Computed values

| Compound | Symmetry | System | Functional | Remark | Result |
|---|---|---|---|---|---|
| Na6HgO4 | P63mc | - | r²SCAN | - | formation energy per atom -1.19 eV/atom |
| Y2MgSe4 spinel | - | point defect Ca_Y, in the growth regime where the defect forms most readily | r2SCAN+rVV10 with HSE06 band edges | further charges may be stable | defect formation energy ΔH_D,q (q = 0, E_F = E_V) 1.51 eV; defect formation energy ΔH_D,q (q = -1, E_F = E_V) 1.82 eV |
| TbCr4Al8 | I4/mmm | - | r²SCAN | - | modulus of rigidity (G) 86 GPa; elastic modulus (E) 200 GPa |
| RbWAsO6 | P312 | - | r²SCAN | - | conduction-band effective mass 0.82 m_e |
| Cd3In2Te6 | C2 | - | r2SCAN+rVV10 | - | energy above the convex hull 8 meV/atom; cohesive energy per atom 2.69 eV/atom; D_calc 5.76 g cm⁻³; ΔH_f (incl. SOC) -0.475 eV/atom |
| Mg2Mn2S3Te | Cm | uud spin arrangement | r²SCAN | - | total magnetic moment per atom 0.42 μ_B/atom |
| Sr4SSe3 | P4/mmm | - | r²SCAN | - | formation energy per atom -2.40 eV/atom |
| HgCdTe2 | Pbcn | - | r2SCAN+rVV10 | - | electron m* (∥ c) 0.19 m_e; effective mass of electrons along the crystallographic a axis 0.20 m_e; m_e* along b 3.4 m_e |
| Y2AuAg3 | P4mm | - | r²SCAN | - | DOS within ~0.2 eV of E_F 0.367 states/eV per atom |
| VPdPt2 | P4/mmm | - | r²SCAN | - | plasma frequency ω_p 4.33 eV; root-mean-square Fermi velocity 3.23 ×10⁵ m/s; resistivity–mean free path product (ρλ) 9.91 ×10⁻¹⁶ Ω m²; min. plasma freq. 4.31 eV; maximum plasma frequency 4.35 eV; ρλ along the most favorable axis 9.73 ×10⁻¹⁶ Ω m² |
| Pd8InSb2 | C2/m | - | r²SCAN | - | unsigned quadrupole coupling constant (QCC) of Sb 111 MHz; highest NQR transition frequency for Sb 32.2 MHz |
| tetragonal TlInTe2 | I4/mcm | (110) surface | r²SCAN | - | VBM depth below vacuum 4.65 eV |
| BaMg2(BO3)2 (010) | P-1 | terminated by O over O and MgB | r²SCAN | - | empty surface state depth below E_C 0.11 eV; azimuthally averaged tensile surface stress 0.7 N/m |
| Sc3Sb2Se | Immm | - | r2SCAN-L | - | volume per atom 23.7 Å^3/atom |
| LaYAgIn | F-43m | - | r²SCAN | - | plasma frequency ω_p 2.10 eV; root-mean-square Fermi velocity 2.35 ×10⁵ m/s; resistivity–mean free path product (ρλ) 31.2 ×10⁻¹⁶ Ω m² |
| CsYbS2 | R-3m | - | HSE | - | theoretical energy gap 2.26 eV |
| Ni7Pt5 | P2 | - | r²SCAN | - | Fermi-level density of states 0.78 per eV per atom |
| a-HfO2–AgFe interface | - | - | r2SCAN with HSE06 band edges | a learned potential made the glass; doubtful | φ_Bp 3.893 eV |
| NaAs | P21/c | - | r²SCAN | - | electron Fröhlich parameter α_e 0.628; stabilisation energy of the electron polaron 13 meV; polaron mass for electrons 0.37 m_e; hole Fröhlich parameter α_h 1.40; binding energy of the hole polaron 28 meV; m_pol (holes) 2.0 m_e |
| cubic CdTe (110)/rhombohedral NaHoS2 (0001) heterointerface, coincidence cell 2 | - | - | r2SCAN+rVV10 with HSE06 band edges | 4f levels left out | valence band lineup (CdTe measured from NaHoS2) -1.02 eV; conduction band lineup (CdTe measured from NaHoS2) -2.84 eV |
| C10H18O5 | C2 | - | r2SCAN+rVV10 | - | theoretical minimum direct band gap 5.49 eV |
| Cs2IrCl2F4 | I4/mmm | - | r2SCAN+rVV10 | - | saturation magnetization 0.059 T |
| ScHfZn6 | Amm2 | - | r²SCAN | - | plasma frequency ω_p 4.46 eV; root-mean-square Fermi velocity 5.70 ×10⁵ m/s; resistivity–mean free path product (ρλ) 15.5 ×10⁻¹⁶ Ω m²; min. plasma freq. 3.51 eV; maximum plasma frequency 4.98 eV; ρλ along the most favorable axis 12.4 ×10⁻¹⁶ Ω m² |
| MgNb2Rh2 | P4/mbm | - | r²SCAN | - | spectral position of the reflectivity minimum 410 nm; reflectance at the local minimum of the reflection spectrum 50 % |
| Ca2PtO4 | Pbam | - | r²SCAN | - | volume per atom 12.5 Å^3/atom |
| La2(SeO3)3 | Cc | - | HSE | - | theoretical energy gap 5.35 eV |
| lanthanum fluoroselenide (LaSeF) | P-6m2 | - | r²SCAN | signs depend on the cell's orientation | electronic contribution to the electro-optic coefficient r22 -3.73 pm/V |
| MgRuRhSi | F-43m | - | r²SCAN | - | formation energy per atom -0.63 eV/atom |
| Sc5ZrN6 | C2/m | - | r²SCAN | - | Im ε_inter at ħω = 3 eV 6.4; Im ε_inter at ħω = 5 eV 5.8 |
| SrIn2P2 | R-3m | - | PBEsol+D3(BJ) | - | Hill shear modulus 35.29 GPa; VRH-averaged elastic modulus E 88.57 GPa; single-crystal elastic constant C11 118.3 GPa; single-crystal elastic constant C12 28.63 GPa; single-crystal elastic constant C13 35.12 GPa |
| VFe2Rh | P4/mmm | - | r2SCAN+SOC | - | m_orb(V) for M ∥ c -0.029 μB; local orbital moment on V for spin quantisation along the a axis -0.026 μB |
| P63mc ZnO(11-20) on R-3c Fe2O3(01-12) | - | - | r2SCAN+rVV10 | - | work per unit area to separate the interface into two free surfaces 2.30 J/m2; d_min (film–substrate) 1.90 Å; dipole-induced potential shift at the interface -0.30 eV |